Calculated properties

AMSET without the carriers' screening of phonons (r2SCAN's bands fitted to HSE06's, with spin-orbit coupling) predicts that ZnAs2Cl2 (No. 166) (temperature: 900, bands: hse06, carriers: electrons, doping: 19) has an intrinsic electron–polar-phonon scattering rate at 900 K of 249.3 per ps and a Seebeck coefficient calculated with AMSET at 900 K and an electron concentration of 10¹⁹ cm⁻³ of -521 μV K⁻¹.